With SevenNet-l3i5 (machine-learned potential), we obtain for MnCo4Pd (P2/m) a volume of the conventional unit cell of 72.57 Å³ and a number of atoms in the cell of 6.

With DFT-PBEsol, we obtain for SbGa2Al3N6 (Cm, #8) (remark: doubtful: the cells may differ in a second way, such as a distortion that only some of them made, so their differences needn't come from the stated change) a volume of the conventional unit cell (24 atoms) of 286.4 Å³ and a volume per atom of 11.93 Å³.